Simulation summary

At the HISS+SOC level, the (001) surface of PbSeO4 (P21/c) (7.0 Å film) shows an E_vac − E_VBM of 9.04 eV.
According to r²SCAN, the (210) surface plane of BaSO4 (Pnma) (terminated by O over O and BaSO2, from the bulk band edges) has an E_vac − E_VBM of 7.72 eV.
At the r²SCAN+rVV10 level, the (001) surface plane of In2GeSe (I-42d) (terminated by a half-occupied layer of In over GeSe, from the bulk band edges) shows an E_vac − E_VBM of 4.75 eV.
According to HSE06, the (11-20) surface plane of Mg3IrO6 (R-3) (terminated by a half-occupied layer of Mg over O, from the bulk band edges) has an E_vac − E_VBM of 6.90 eV.
At the r²SCAN level, the (001) surface of Zr2Ni2GaBi (I-42d) (ending in half a plane of Ni over Zr, from the bulk band edges) shows an E_vac − E_VBM of 4.37 eV.
According to r²SCAN, the (010) surface of Sr3CoNbO7 (Aea2) has an E_vac − E_VBM of 4.72 eV.
At the HISS+SOC level, the (100) surface of KGeNO (Pca21) (11.5 Å film) shows an E_vac − E_VBM of 5.99 eV.
At the r²SCAN level, the (110) surface of Li6O(PO4)Br (F-43m) (ending in 2 Li over O, from the bulk band edges) shows an E_vac − E_VBM of 6.15 eV.
According to r²SCAN, the (010) surface plane of Mn2SnS4 (Cmmm) (terminated by a half-occupied layer of SnS2 over Mn2S2, from the bulk band edges) has an E_vac − E_VBM of 5.60 eV.
At the r²SCAN level, the (001) surface plane of PbZrO3 (Pbam) shows an E_vac − E_VBM of 5.50 eV.
According to HSE06, the (001) surface of Sr2RuO5 (Pnma) (ending in Sr over O, from the bulk band edges) has an E_vac − E_VBM of 4.43 eV.
At the r²SCAN+rVV10 level, the (110) surface plane of SnSiS3 (P21/c) (terminated by Sn over 3 S, from the bulk band edges) shows an E_vac − E_VBM of 5.81 eV.
At the r²SCAN+rVV10 level, the (100) surface plane of laurionite-type Ba(OH)I (terminated by I over O, from the bulk band edges) shows an E_vac − E_VBM of 6.87 eV.
At the r²SCAN level, the (010) surface plane of CsCeF5 (P21/c) (terminated by 2 Cs over 4 F, from the bulk band edges) shows an E_vac − E_VBM of 6.92 eV.
At the r²SCAN level, the (110) surface plane of SrSnF6 (Fm-3m) (terminated by 2 F over SrSnF2, from the bulk band edges) shows an E_vac − E_VBM of 10.12 eV.
According to r²SCAN, the (001) surface of chalcopyrite ZnGeP2 (I-42d) (ending in half a plane of P over ZnGe, from the bulk band edges) has an E_vac − E_VBM of 5.55 eV.